DFT results

Ba7Br2Cl12 (P-6) was studied in r²SCAN+rVV10 shifted to the HSE06 gap, where its ordinary refractive index at 589 nm equals 1.81 and its index of refraction along c at a wavelength of 589 nm equals 1.80. Experiment gives PbTe (Fm-3m) a refractive index of 5.7 (infrared) and a refractive index of 5.5 (infrared). Within r²SCAN+rVV10 shifted to the HSE06 gap, PbTe (P6_3/mmc) is found to have an ordinary refractive index at 589 nm of 5.95 and an index of refraction along c at a wavelength of 589 nm of 6.44.